DFT results

## In0.267Ge0.733Te (Fm-3m), random mixed crystal
r2SCAN+rVV10 results
remark: The cell didn't keep the structure that is given, since the atoms of one kind of site moved 0.13 Å together, so its values are those of a distorted form
⟨Ge–Te⟩ bond length: 3.02 Å
⟨In–Te⟩ bond length: 3.09 Å